First-principles data

According to r2SCAN+U and HSE06, ZnMnF6 [R-3] has a frequency of the most intense IR-active phonon of 592 1/cm, a band strength A of the most intense IR absorption of 1417 km/mol, a total infrared intensity of 2820 km/mol and a highest polar LO phonon frequency of 723 1/cm.
According to DFT-r2SCAN, HoGaO3 [Pnma] has a frequency of the most intense IR-active phonon of 321 1/cm, a band strength A of the most intense IR absorption of 904 km/mol, a total infrared intensity of 3858 km/mol and a highest polar LO phonon frequency of 662 1/cm.
According to r2SCAN+rVV10 and r2SCAN, GeP2S6 [R3] has a frequency of the most intense IR-active phonon of 560 1/cm, a band strength A of the most intense IR absorption of 1378 km/mol, a total infrared intensity of 3371 km/mol and a highest polar LO phonon frequency of 587 1/cm.
At the DFT-r2SCAN level, BaGaTaO5 [C2/c] shows a frequency of the most intense IR-active phonon of 534 1/cm, a band strength A of the most intense IR absorption of 1617 km/mol, a total infrared intensity of 9411 km/mol and a highest polar LO phonon frequency of 775 1/cm.
According to r2SCAN+U and PBEsol+U, Nd2US5 [Pnma] has a frequency of the most intense IR-active phonon of 180 1/cm, a band strength A of the most intense IR absorption of 707 km/mol, a total infrared intensity of 4438 km/mol and a highest polar LO phonon frequency of 337 1/cm.
According to r2SCAN+rVV10 and r2SCAN, BaZnOTe [P63mc] has a frequency of the most intense IR-active phonon of 281 1/cm, a band strength A of the most intense IR absorption of 912 km/mol, a total infrared intensity of 1772 km/mol and a highest polar LO phonon frequency of 579 1/cm.
At the DFT-r2SCAN level, Mg2PdO4 [Cmmm] shows a frequency of the most intense IR-active phonon of 539 1/cm, a band strength A of the most intense IR absorption of 1283 km/mol, a total infrared intensity of 3645 km/mol and a highest polar LO phonon frequency of 681 1/cm.
At the DFT-r2SCAN level, SrAsO3 [P1] shows a frequency of the most intense IR-active phonon of 694 1/cm, a band strength A of the most intense IR absorption of 457 km/mol, a total infrared intensity of 2525 km/mol and a highest polar LO phonon frequency of 899 1/cm.
According to r2SCAN and HSE06, Bi13O20 [I23] has a frequency of the most intense IR-active phonon of 284 1/cm, a band strength A of the most intense IR absorption of 8213 km/mol, a total infrared intensity of 35026 km/mol and a highest polar LO phonon frequency of 620 1/cm.
At the r2SCAN+rVV10 and r2SCAN level, AgInSeS [I212121] shows a frequency of the most intense IR-active phonon of 308 1/cm, a band strength A of the most intense IR absorption of 154 km/mol, a total infrared intensity of 855 km/mol and a highest polar LO phonon frequency of 331 1/cm.
According to r2SCAN+rVV10 and r2SCAN, Al2SbP [I-42d] has a frequency of the most intense IR-active phonon of 417 1/cm, a band strength A of the most intense IR absorption of 681 km/mol, a total infrared intensity of 1614 km/mol and a highest polar LO phonon frequency of 452 1/cm.
According to r2SCAN+U and HSE06, Rb3Cr(OH)6 [R-3c] has a frequency of the most intense IR-active phonon of 454 1/cm, a band strength A of the most intense IR absorption of 889 km/mol, a total infrared intensity of 4259 km/mol and a highest polar LO phonon frequency of 3786 1/cm.
At the r2SCAN and HSE06 level, CuPtF6 [P-1] shows a frequency of the most intense IR-active phonon of 562 1/cm, a band strength A of the most intense IR absorption of 569 km/mol, a total infrared intensity of 1887 km/mol and a highest polar LO phonon frequency of 654 1/cm.
According to DFT-r2SCAN, Zn8Se7S [F-43m] has a frequency of the most intense IR-active phonon of 205 1/cm, a band strength A of the most intense IR absorption of 1900 km/mol, a total infrared intensity of 3021 km/mol and a highest polar LO phonon frequency of 290 1/cm.
According to r2SCAN+U and HSE06, Ca5FeO6 [C2/m] has a frequency of the most intense IR-active phonon of 276 1/cm, a band strength A of the most intense IR absorption of 2000 km/mol, a total infrared intensity of 8246 km/mol and a highest polar LO phonon frequency of 602 1/cm.
According to r2SCAN+U and HSE06, MgSc2VO6 [P1] has a frequency of the most intense IR-active phonon of 440 1/cm, a band strength A of the most intense IR absorption of 1242 km/mol, a total infrared intensity of 11626 km/mol and a highest polar LO phonon frequency of 811 1/cm.